Simulation summary

1. AcZn₂VN₄ in I-42m, +2% uniaxial strain along [001], other dimensions held: HSE06 calculated energy band gap 2.34 eV
2. Pd₃GaSb in P2₁/m: r²SCAN plasma frequency 4.62 eV, v_F,rms 6.82 ×10⁵ m/s, ρ_0λ product 16.6 ×10⁻¹⁶ Ω m², smallest principal plasma frequency 3.70 eV, highest plasma frequency ω_p in any direction 5.19 eV, figure of merit ρλ along the optimal transport axis 13.3 ×10⁻¹⁶ Ω m²
3. RbGe₃As₃ in Pnma, (001) face: r2SCAN+rVV10 VBM depth below vacuum 2.85 eV
4. SrFe₃O(PO₄)₃ in P2₁/m: r2SCAN+U bulk modulus 94 GPa
5. Ag₂MgTeS₄ in Imma: r²SCAN (remark: metallic, and in good metals electrons carry most of the heat) K/μ 2.89, longitudinal sound velocity v_L 4.56 km/s, transverse elastic wave velocity v_t 2.22 km/s, average sound speed v_avg 2.49 km/s, θ_D 275 K, minimum lattice contribution to the thermal conductivity 0.68 W/(m·K)
6. Y₃Ni₂PdAl₃ in P-62m: r²SCAN Y 4d PDOS at E_F (states/eV/Y atom) 0.90, Ni 3d PDOS at E_F (states/eV/Ni atom) 0.50, Pd 4d PDOS at E_F (states/eV/Pd atom) 0.20, Al 3p PDOS at E_F (states/eV/Al atom) 0.71
7. TaPt₂ in Cmcm: r²SCAN phonon energy at which the cumulative resistivity at 77 K reaches 50% of its total 9.1 meV
8. Y₂Ni₃AuSi₄ in P-4m2: r²SCAN shear modulus 73.0 GPa, Young's modulus 188 GPa, Poisson ratio (ν) 0.29, theoretical density 7.12 g/cm^3, bulk modulus B 146 GPa, universal anisotropic index 0.28
9. Ba2Pb2As2O in I4/mmm: PBEsol enthalpy of formation -0.95 eV/atom
10. Tl4CeY3Se8 in R-3m: r2SCAN+rVV10 average volume per atom 29.2 Å³/atom
11. ilmenite CdSnO₃ in R-3, at 300 K: r²SCAN third-order anharmonic force in classically sampled thermal configurations as a percent of the harmonic force 15, percentage of the inverse lifetime of heat-carrying phonons due to four-phonon collisions 8, coherence contribution to lattice thermal conductivity in percent 3
12. Lu₆IrO₁₂ in R-3, at 300 K: r²SCAN frequency at 50% cumulative lattice thermal conductivity 52 cm-1, frequency at 90% cumulative lattice thermal conductivity 143 cm-1
13. C₉H₆O₄ in P2₁/c: r2SCAN+rVV10 enthalpy of formation -0.34 eV/atom
14. Sc₂O₃, diffusion of interstitial hydrogen, bixbyite, q = +1: RPA+ on r2SCAN's orbitals (remark: this method missed its lab check) E_m (3D) 1.01 eV
15. RbMnPO₄ in P2₁: r2SCAN+U elastic modulus c11 64.6 GPa, elastic modulus c12 26.9 GPa, elastic modulus c13 29.5 GPa, elastic modulus c22 80.0 GPa, elastic modulus c23 26.1 GPa, elastic modulus c33 43.8 GPa
16. TiMoRu3Ni3 in P4mm: r²SCAN enthalpy of formation -0.18 eV/atom
17. NaMg₂Cd₂P₃ in R-3m: r²SCAN hole conductivity effective mass (directional harmonic mean) 0.198 m0
18. TaV₂/Si(110) metal-semiconductor junction: r2SCAN with HSE06 band edges (remark: this method failed its lab check) n-type Schottky barrier height 0.40 eV, p-type Schottky barrier height 0.72 eV
19. LaTaAs₂ in R-3m: PBEsol (remark: without LO-TO splitting) highest optical phonon frequency at Γ 219 cm-1
20. VNbO4 in P21/m, +2.25% shear strain between [001] and [100]: HSE06 total magnetic moment per atom 0.33 Bohr magnetons per atom
21. P-6m2 NbN(10-10) on R-3m TlBiTe2(10-14): r2SCAN+rVV10 shortest nearest-neighbor distance across the interface 2.82 Å, potential step due to the interface dipole 0.84 eV
22. ZnSnP14 in Pnma, electrons: HSE06 peak relaxation-time-normalized power factor at 300 K 18 ×10¹⁰ W/(m K² s), peak relaxation-time-normalized power factor at 600 K 32 ×10¹⁰ W/(m K² s), peak relaxation-time-normalized power factor at 900 K 46 ×10¹⁰ W/(m K² s)
23. Mn₃O₂F₄ in P2₁/c: r2SCAN+U theoretical density 4.36 g/cm^3
24. Ba₂Mg₂GeSi in P4mm: r²SCAN shear modulus 25.2 GPa, Young's modulus 61.3 GPa, Poisson ratio (ν) 0.21, theoretical density 4.11 g/cm^3, bulk modulus B 35.5 GPa, universal anisotropic index 0.55